formula	space group	theory	result
tetragonal Au1 Ge1 P2	I-42d, #122	DFT-PBEsol	unit-cell volume 328.1 Å³; number of formula units Z 4
Ti2GeC MAX phase	-	vdW-DF2	unit-cell volume 114.3 Å³; number of atoms in the cell 8; volume per atom 14.29 Å³
hexagonal intermetallic Co3InSn2	P6/mmm, #191	DFT-r2SCAN	unit-cell volume (12 atoms) 206.3 Å³; volume per atom 17.19 Å³
tetragonal Gd2 Hf1 O4 Te1	P4/mmm, #123	DFT-PBE	unit-cell volume (Z = 1) 130.1 Å³; volume per atom 16.26 Å³
hexagonal zirconium titanium beryllium telluride (Zr5Ti4Be12Te3)	P-62m, #189	DFT-r2SCAN	unit-cell volume (Z = 1) 365.8 Å³
tetragonal Co2 Ge1 Si1	P4/mmm, #123	DFT-PBEsol	unit-cell volume 45.18 Å³; number of formula units Z 1
monoclinic platinum silicide (Pt3Si)	P21/m, #11	DFT-r2SCAN	unit-cell volume (Z = 2) 120.1 Å³
rhombohedral Hg4 S1 Se1 Te2	R3m, #160	MACE-MPA-0 (machine-learned potential)	unit-cell volume (hexagonal axes, 24 atoms) 793.8 Å³
tetragonal aluminum lanthanum ruthenium germanide (AlLaRu2Ge2)	P4mm, #99	DFT-HSE06	unit-cell volume 116.2 Å³; number of formula units Z 1
hexagonal intermetallic SrPdAg	P-6m2, #187	DFT-r2SCAN	unit-cell volume (3 atoms) 74.73 Å³
monoclinic Ca1 F2 H6 Sr3	Pm, #6	DFT-r2SCAN	unit-cell volume 173.0 Å³; number of atoms in the cell 12
Ag3F8	P21/c	r2SCAN+rVV10	unit-cell volume (Z = 2) 285.3 Å³; volume per atom 12.97 Å³
rhombohedral hafnium nitride (Hf3N)	R-3c, #167	r2SCAN+rVV10	unit-cell volume (hexagonal axes, 24 atoms) 412.3 Å³
tetragonal Ca1 Ni4 P2 Sb1	P4/mmm, #123	DFT-r2SCAN	unit-cell volume 118.8 Å³; number of atoms in the cell 8
monoclinic S2 Se2 Sn7 Te3	C2/m, #12	r2SCAN0	unit-cell volume (28 atoms) 806.7 Å³
CaS2	C2/c	MACE-MPA-0 (machine-learned potential)	unit-cell volume 272.2 Å³; number of formula units Z 4
cubic intermetallic Hf4Pd7Ga6	Im-3m, #229	DFT-r2SCAN	unit-cell volume 556.2 Å³; number of formula units Z 2
trigonal intermetallic MoRu2Ni2Al4	P3m1, #156	PET-OMat-S (machine-learned potential)	unit-cell volume 142.2 Å³; number of formula units Z 1
chalcopyrite magnesium silicon arsenide	-	DFT-PBEsol	unit-cell volume (16 atoms) 374.2 Å³; volume per atom 23.39 Å³
cubic magnesium ruthenium germanide (Mg3Ru2Ge)	Fd-3m, #227	DFT-r2SCAN	unit-cell volume (96 atoms) 1607 Å³
rocksalt tantalum nitride	-	SevenNet-0 (machine-learned potential)	unit-cell volume 86.46 Å³; number of atoms in the cell 8; volume per atom 10.81 Å³
tetragonal Ge1 Hf2 O8 Si1	I-4, #82	DFT-PBEsol	unit-cell volume (24 atoms) 239.6 Å³; volume per atom 9.983 Å³
cubic calcium iridium oxide (Ca4Ir6O19)	I23, #197	DFT-r2SCAN	unit-cell volume 747.0 Å³; number of atoms in the cell 58
monoclinic cadmium bromide (CdBr3)	C2, #5	DFT-PBEsol	unit-cell volume (16 atoms) 571.3 Å³